| crystal | space group | case | theory | result |
|---|---|---|---|---|
| SrZrO3 | R-3c | - | r2SCAN | lowest optical phonon frequency at Γ (imaginary shown as negative) -39.94 cm^-1; average high-frequency dielectric constant 4.239; isotropically averaged refractive index n(λ → ∞) 2.059; Δn (n_e − n_o) -0.029 |
| L12 Pt3In | - | - | PET-OMat-S (machine-learned potential) | lowest optical phonon frequency at Γ (imaginary shown as negative) 93.36 cm^-1 |
| LaPt2Sn | R-3m | - | PBEsol | lowest optical phonon frequency at Γ (imaginary shown as negative) 70.20 cm^-1; phonon-induced electrical resistivity parallel to the basal plane at room temperature 15.96 μΩ·cm; phonon-limited resistivity along the c axis at room temperature 45.94 μΩ·cm; electron-phonon mass enhancement parameter λ 0.588; electron mean free path (EMFP) at room temperature 6.530 nm |
| Cd2ZnS2Te | P3m1 | - | Stillinger-Weber (force field) | lowest optical phonon frequency at Γ (imaginary shown as negative) 61.77 cm^-1 |
| tetragonal ordered AlP0.75As0.25 | P-4m2 | +1% biaxial strain in the (001) plane | GFN1-xTB (tight binding) | lowest optical phonon frequency at Γ (imaginary shown as negative) 77.50 cm^-1 |
| trigonal HfSn2O6 | P-31m | +2.4% uniaxial strain along [0001], other dimensions held | PBEsol | lowest optical phonon frequency at Γ (imaginary shown as negative) 101.7 cm^-1; average high-frequency dielectric constant 4.711; isotropically averaged refractive index n(λ → ∞) 2.171 |
| tetragonal ZrTiNbAu | P4mm | - | PET-OMat-S (machine-learned potential) | lowest optical phonon frequency at Γ (imaginary shown as negative) 98.49 cm^-1 |
| Mo2RuIr5Al4 | I4/mmm | +0.8% uniaxial strain along [100] | PBEsol | lowest optical phonon frequency at Γ (imaginary shown as negative) 101.2 cm^-1 |
| rhombohedral CoAlO3 | R-3 | on the lattice of TiAlO3 | PBEsol | lowest optical phonon frequency at Γ (imaginary shown as negative) 253.1 cm^-1 |
| orthorhombic Cu2In | Cmcm | +1.5% biaxial strain in the (001) plane, other dimensions held | r2SCAN | lowest optical phonon frequency at Γ (imaginary shown as negative) 66.15 cm^-1 |
| BiSb3P4O4 | P1 | - | rVV10 | lowest optical phonon frequency at Γ (imaginary shown as negative) 39.91 cm^-1 |
| cubic ordered Mg0.5Zn0.5In2O4 | F-43m | -1.5% uniaxial strain along [111] | PBEsol | lowest optical phonon frequency at Γ (imaginary shown as negative) 76.60 cm^-1; average κ_L at room temperature 16.95 W/mK; lattice thermal conductivity perpendicular to the c axis at room temperature 17.01 W/mK; lattice thermal conductivity in the c direction at room temperature 16.83 W/mK; Tr(κ_L)/3 at room temperature with zero isotopic mass variance 17.05 W/mK |